At the DFT (r2SCAN) level, BaPt$_{3}$Ga$_{2}$ (#191) shows a ħω_p of 5.31 eV, a root-mean-square Fermi velocity of 8.77 ×10⁵ m/s, a product of resistivity and mean free path of 16.9 ×10⁻¹⁶ Ω m², a lowest free-carrier plasma energy of 3.15 eV, a maximum plasma frequency of 8.04 eV and a ρ × λ (best axis) of 8.22 ×10⁻¹⁶ Ω m².
At the DFT (r2SCAN) level, Y3Rh3InSn2 (Amm2) shows a ħω_p of 3.25 eV, a root-mean-square Fermi velocity of 3.48 ×10⁵ m/s, a product of resistivity and mean free path of 18.4 ×10⁻¹⁶ Ω m², a lowest free-carrier plasma energy of 2.88 eV, a maximum plasma frequency of 3.86 eV and a ρ × λ (best axis) of 14.1 ×10⁻¹⁶ Ω m².
According to DFT (r2SCAN), Y$_{3}$Pd$_{3}$Al (#63) has a ħω_p of 3.12 eV, a root-mean-square Fermi velocity of 4.06 ×10⁵ m/s, a product of resistivity and mean free path of 22.4 ×10⁻¹⁶ Ω m², a lowest free-carrier plasma energy of 1.93 eV, a maximum plasma frequency of 4.44 eV and a ρ × λ (best axis) of 11.8 ×10⁻¹⁶ Ω m².
At the r2SCAN+rVV10 level, RaCrS$_{2}$ (#129) shows a ħω_p of 0.56 eV, a root-mean-square Fermi velocity of 2.17 ×10⁵ m/s, a product of resistivity and mean free path of 365 ×10⁻¹⁶ Ω m², a lowest free-carrier plasma energy of 0.04 eV, a maximum plasma frequency of 0.68 eV and a ρ × λ (best axis) of 244 ×10⁻¹⁶ Ω m².
At the DFT (r2SCAN) level, Ti$_{2}$VC$_{2}$ (#63) shows a ħω_p of 2.68 eV, a root-mean-square Fermi velocity of 2.46 ×10⁵ m/s, a product of resistivity and mean free path of 18.2 ×10⁻¹⁶ Ω m², a lowest free-carrier plasma energy of 2.56 eV, a maximum plasma frequency of 2.88 eV and a ρ × λ (best axis) of 15.5 ×10⁻¹⁶ Ω m².
According to DFT (r2SCAN), HfNbCAs (#164) has a ħω_p of 3.20 eV, a root-mean-square Fermi velocity of 6.06 ×10⁵ m/s, a product of resistivity and mean free path of 30.2 ×10⁻¹⁶ Ω m², a lowest free-carrier plasma energy of 3.18 eV, a maximum plasma frequency of 3.21 eV and a ρ × λ (best axis) of 29.4 ×10⁻¹⁶ Ω m².
According to DFT (r2SCAN), YZr$_{2}$NiCu$_{2}$Al$_{3}$ (#38) has a ħω_p of 2.92 eV, a root-mean-square Fermi velocity of 3.02 ×10⁵ m/s, a product of resistivity and mean free path of 18.2 ×10⁻¹⁶ Ω m², a lowest free-carrier plasma energy of 2.64 eV, a maximum plasma frequency of 3.35 eV and a ρ × λ (best axis) of 13.9 ×10⁻¹⁶ Ω m².
According to DFT (r2SCAN), GdPd$_{2}$Si (#62) has a ħω_p of 2.49 eV, a root-mean-square Fermi velocity of 3.21 ×10⁵ m/s, a product of resistivity and mean free path of 27.7 ×10⁻¹⁶ Ω m², a lowest free-carrier plasma energy of 1.84 eV, a maximum plasma frequency of 3.04 eV and a ρ × λ (best axis) of 19.6 ×10⁻¹⁶ Ω m².
According to DFT (r2SCAN), HfNb$_{3}$Co$_{8}$ (#160) has a ħω_p of 2.61 eV, a root-mean-square Fermi velocity of 2.23 ×10⁵ m/s, a product of resistivity and mean free path of 17.4 ×10⁻¹⁶ Ω m², a lowest free-carrier plasma energy of 2.35 eV, a maximum plasma frequency of 2.72 eV and a ρ × λ (best axis) of 16.1 ×10⁻¹⁶ Ω m².
According to DFT (r2SCAN), ZrMn3Pt12 (P4/mmm) has a ħω_p of 4.12 eV, a root-mean-square Fermi velocity of 3.79 ×10⁵ m/s, a product of resistivity and mean free path of 12.5 ×10⁻¹⁶ Ω m², a lowest free-carrier plasma energy of 3.51 eV, a maximum plasma frequency of 4.39 eV and a ρ × λ (best axis) of 11.2 ×10⁻¹⁶ Ω m².
At the DFT (r2SCAN) level, Sr3Cu2Zn4 (P-6m2) shows a ħω_p of 4.89 eV, a root-mean-square Fermi velocity of 5.97 ×10⁵ m/s, a product of resistivity and mean free path of 14.2 ×10⁻¹⁶ Ω m², a lowest free-carrier plasma energy of 3.39 eV, a maximum plasma frequency of 5.49 eV and a ρ × λ (best axis) of 11.2 ×10⁻¹⁶ Ω m².
According to DFT (r2SCAN), Y$_{3}$Ru$_{2}$Rh (#65) has a ħω_p of 5.62 eV, a root-mean-square Fermi velocity of 6.78 ×10⁵ m/s, a product of resistivity and mean free path of 11.0 ×10⁻¹⁶ Ω m², a lowest free-carrier plasma energy of 5.49 eV, a maximum plasma frequency of 5.83 eV and a ρ × λ (best axis) of 9.89 ×10⁻¹⁶ Ω m².
According to DFT (r2SCAN), LaGa$_{4}$Al$_{2}$ (#71) has a ħω_p of 3.76 eV, a root-mean-square Fermi velocity of 9.15 ×10⁵ m/s, a product of resistivity and mean free path of 32.9 ×10⁻¹⁶ Ω m², a lowest free-carrier plasma energy of 1.91 eV, a maximum plasma frequency of 4.47 eV and a ρ × λ (best axis) of 23.9 ×10⁻¹⁶ Ω m².
At the DFT (r2SCAN) level, Y$_{5}$MgAu$_{6}$ (#71) shows a ħω_p of 4.32 eV, a root-mean-square Fermi velocity of 5.39 ×10⁵ m/s, a product of resistivity and mean free path of 15.2 ×10⁻¹⁶ Ω m², a lowest free-carrier plasma energy of 3.91 eV, a maximum plasma frequency of 4.84 eV and a ρ × λ (best axis) of 12.7 ×10⁻¹⁶ Ω m².
According to DFT (r2SCAN), Ba2IrPtAl4 (Amm2) has a ħω_p of 3.53 eV, a root-mean-square Fermi velocity of 4.56 ×10⁵ m/s, a product of resistivity and mean free path of 19.8 ×10⁻¹⁶ Ω m², a lowest free-carrier plasma energy of 2.26 eV, a maximum plasma frequency of 4.31 eV and a ρ × λ (best axis) of 13.1 ×10⁻¹⁶ Ω m².
According to r2SCAN+rVV10, NbMoS$_{4}$ (#187) has a ħω_p of 0.82 eV, a root-mean-square Fermi velocity of 1.73 ×10⁵ m/s, a product of resistivity and mean free path of 159 ×10⁻¹⁶ Ω m², a lowest free-carrier plasma energy of 0.80 eV, a maximum plasma frequency of 0.86 eV and a ρ × λ (best axis) of 141 ×10⁻¹⁶ Ω m².
According to DFT (r2SCAN), YMg3Rh4 (P4/mmm) has a ħω_p of 5.57 eV, a root-mean-square Fermi velocity of 6.37 ×10⁵ m/s, a product of resistivity and mean free path of 10.4 ×10⁻¹⁶ Ω m², a lowest free-carrier plasma energy of 5.49 eV, a maximum plasma frequency of 5.61 eV and a ρ × λ (best axis) of 10.4 ×10⁻¹⁶ Ω m².
At the DFT (r2SCAN) level, Tc2O5 (C2/c) shows a ħω_p of 1.99 eV, a root-mean-square Fermi velocity of 1.84 ×10⁵ m/s, a product of resistivity and mean free path of 26.2 ×10⁻¹⁶ Ω m², a lowest free-carrier plasma energy of 1.21 eV, a maximum plasma frequency of 2.62 eV and a ρ × λ (best axis) of 16.9 ×10⁻¹⁶ Ω m².
According to DFT (r2SCAN), ScTiNi$_{2}$Sn$_{2}$ (#160) has a ħω_p of 2.60 eV, a root-mean-square Fermi velocity of 2.95 ×10⁵ m/s, a product of resistivity and mean free path of 22.6 ×10⁻¹⁶ Ω m², a lowest free-carrier plasma energy of 2.15 eV, a maximum plasma frequency of 2.79 eV and a ρ × λ (best axis) of 19.3 ×10⁻¹⁶ Ω m².
At the DFT (r2SCAN) level, ZnGaCr$_{4}$S$_{8}$ (#216) shows a ħω_p of 2.29 eV, a root-mean-square Fermi velocity of 3.20 ×10⁵ m/s, a product of resistivity and mean free path of 31.9 ×10⁻¹⁶ Ω m² and a charge-current spin polarization P$_{j}$ of 23 %.
At the r2SCAN+rVV10 level, Ba2Zn2Sb3 (C2/m) shows a ħω_p of 0.28 eV, a root-mean-square Fermi velocity of 2.22 ×10⁵ m/s, a lowest free-carrier plasma energy of 0.15 eV, a maximum plasma frequency of 0.40 eV and a ρ × λ (best axis) of 797 ×10⁻¹⁶ Ω m².
At the DFT (r2SCAN) level, Sc3Ni2CuZn3 (P-62m) shows a ħω_p of 4.57 eV, a root-mean-square Fermi velocity of 4.22 ×10⁵ m/s, a product of resistivity and mean free path of 10.8 ×10⁻¹⁶ Ω m², a lowest free-carrier plasma energy of 4.00 eV, a maximum plasma frequency of 5.55 eV and a ρ × λ (best axis) of 7.40 ×10⁻¹⁶ Ω m².
According to DFT (r2SCAN), TmNiGa$_{4}$ (#63) has a ħω_p of 4.89 eV, a root-mean-square Fermi velocity of 7.19 ×10⁵ m/s, a product of resistivity and mean free path of 15.9 ×10⁻¹⁶ Ω m², a lowest free-carrier plasma energy of 3.66 eV, a maximum plasma frequency of 5.72 eV and a ρ × λ (best axis) of 12.3 ×10⁻¹⁶ Ω m².
At the DFT (r2SCAN) level, Nb$_{5}$Pd$_{4}$Au (#123) shows a ħω_p of 5.82 eV, a root-mean-square Fermi velocity of 5.59 ×10⁵ m/s, a product of resistivity and mean free path of 8.81 ×10⁻¹⁶ Ω m², a lowest free-carrier plasma energy of 4.95 eV, a maximum plasma frequency of 6.21 eV and a ρ × λ (best axis) of 7.64 ×10⁻¹⁶ Ω m².
According to DFT (r2SCAN), VFe$_{3}$Co$_{2}$ (#12) has a ħω_p of 3.12 eV, a root-mean-square Fermi velocity of 2.80 ×10⁵ m/s, a product of resistivity and mean free path of 15.2 ×10⁻¹⁶ Ω m², a lowest free-carrier plasma energy of 2.64 eV, a maximum plasma frequency of 3.49 eV and a ρ × λ (best axis) of 12.0 ×10⁻¹⁶ Ω m².
At the DFT (r2SCAN) level, Hf$_{2}$Ni$_{12}$P$_{7}$ (#174) shows a ħω_p of 1.60 eV, a root-mean-square Fermi velocity of 1.87 ×10⁵ m/s, a product of resistivity and mean free path of 39.2 ×10⁻¹⁶ Ω m², a lowest free-carrier plasma energy of 1.27 eV, a maximum plasma frequency of 2.12 eV and a ρ × λ (best axis) of 22.9 ×10⁻¹⁶ Ω m².
According to r2SCAN+rVV10, Sr3Sc2HfAs6 (C2/m) has a ħω_p of 3.18 eV, a root-mean-square Fermi velocity of 4.96 ×10⁵ m/s, a product of resistivity and mean free path of 25.7 ×10⁻¹⁶ Ω m², a lowest free-carrier plasma energy of 2.48 eV, a maximum plasma frequency of 3.49 eV and a ρ × λ (best axis) of 21.5 ×10⁻¹⁶ Ω m².
At the DFT (r2SCAN) level, Sc$_{6}$OsZn$_{5}$ (#65) shows a ħω_p of 3.41 eV, a root-mean-square Fermi velocity of 3.55 ×10⁵ m/s, a product of resistivity and mean free path of 16.2 ×10⁻¹⁶ Ω m², a lowest free-carrier plasma energy of 3.20 eV, a maximum plasma frequency of 3.69 eV and a ρ × λ (best axis) of 13.7 ×10⁻¹⁶ Ω m².
According to DFT (r2SCAN), RhPt14Sb (Cmmm) has a ħω_p of 6.43 eV, a root-mean-square Fermi velocity of 4.94 ×10⁵ m/s, a product of resistivity and mean free path of 6.41 ×10⁻¹⁶ Ω m², a lowest free-carrier plasma energy of 5.44 eV, a maximum plasma frequency of 6.90 eV and a ρ × λ (best axis) of 5.69 ×10⁻¹⁶ Ω m².
At the DFT (r2SCAN) level, C14 Laves phase SmRu$_{2}$ shows a ħω_p of 3.58 eV, a root-mean-square Fermi velocity of 2.92 ×10⁵ m/s, a product of resistivity and mean free path of 12.6 ×10⁻¹⁶ Ω m², a lowest free-carrier plasma energy of 3.53 eV, a maximum plasma frequency of 3.68 eV and a ρ × λ (best axis) of 11.5 ×10⁻¹⁶ Ω m².
According to DFT (r2SCAN), Sc$_{5}$Mg$_{2}$Cu$_{2}$In (#127) has a ħω_p of 3.01 eV, a root-mean-square Fermi velocity of 2.87 ×10⁵ m/s, a product of resistivity and mean free path of 17.5 ×10⁻¹⁶ Ω m², a lowest free-carrier plasma energy of 1.94 eV, a maximum plasma frequency of 4.44 eV and a ρ × λ (best axis) of 8.91 ×10⁻¹⁶ Ω m².
According to DFT (r2SCAN), TmZn2 (Imma) has a ħω_p of 4.48 eV, a root-mean-square Fermi velocity of 5.67 ×10⁵ m/s, a product of resistivity and mean free path of 14.7 ×10⁻¹⁶ Ω m², a lowest free-carrier plasma energy of 3.84 eV, a maximum plasma frequency of 5.14 eV and a ρ × λ (best axis) of 12.5 ×10⁻¹⁶ Ω m².